Calculated properties

- LiH (Fm-3m): SCAN unit cell volume (Z = 4) 64.86 Å³
- orthorhombic Ru₂B (Pnnm, orthorhombic): PET-MAD-S 1.6 (machine-learned potential) unit cell volume 70.11 Å³, number of formula units Z 2
- Ti2Ta3Si4 (P21/c): DFT-PBEsol unit cell volume (18 atoms) 276.8 Å³
- orthorhombic germanium ditelluride (GeTe₂) (Fdd2, orthorhombic): r²SCAN+SOC unit cell volume 2764 Å³, number of formula units Z 24
- U3Pd2PtIn3 (P-6): DFT-r2SCAN unit cell volume 201.9 Å³, number of formula units Z 1
- rhombohedral elemental silicon (Si) (R3̄m, rhombohedral): SOGGA unit cell volume (hexagonal axes, 9 atoms) 123.7 Å³
- B-type samarium(III) oxide: DFT-PBE unit cell volume (Z = 6) 457.8 Å³
- monoclinic Al₆Pt (C2/m, monoclinic): DFT-HSE06 unit cell volume (Z = 2) 218.1 Å³, volume per atom 15.58 Å³
- monoclinic GaAg₂Rb₃S₄ (P2₁/c, monoclinic): r²SCAN+rVV10 unit cell volume 1186 Å³, number of formula units Z 4, volume per atom 29.65 Å³
- CoGe (Pnma): DFT-PBEsol unit cell volume 101.5 Å³, number of atoms in the cell 8
- cubic IrCr₃ (Pm3̄n, cubic): optB86b-vdW unit cell volume 99.44 Å³, number of atoms in the cell 8
- tetragonal AgNaO (I4/mmm, tetragonal): PET-MAD-S 1.6 (machine-learned potential) unit cell volume 407.0 Å³, number of atoms in the cell 24, volume per atom 16.96 Å³
- cubic SnCuNi₂ (F4̄3m, cubic): DFT-PBEsol unit cell volume (Z = 4) 206.2 Å³
- trigonal GaNiAgSc (P3̄m1, trigonal): PET-OMat-S (machine-learned potential) unit cell volume 134.5 Å³, number of atoms in the cell 8
- monoclinic VCrGaO₄Cl (C2/m, monoclinic): r²SCAN+U unit cell volume 414.1 Å³, number of atoms in the cell 32
- orthorhombic NbZrTa₂HfC₅ (Imm2, orthorhombic): DFT-PBEsol unit cell volume 230.2 Å³, number of formula units Z 2